Li3NiIr5Zn (Cm)
functional: DFT (PBEsol)
bulk modulus K: 197 GPa

amorphous Sb19Ge12Se69
functional: r2SCAN+rVV10
remark: a learned potential made the glass; this method failed its lab check; its conductivities tend to be low
AF thermal conductivity at 100 K: 0.133 W/m-K
AF thermal conductivity at 150 K: 0.140 W/m-K
AF thermal conductivity at 200 K: 0.143 W/m-K
AF thermal conductivity at 250 K: 0.145 W/m-K
AF thermal conductivity at 400 K: 0.146 W/m-K
AF thermal conductivity at 500 K: 0.147 W/m-K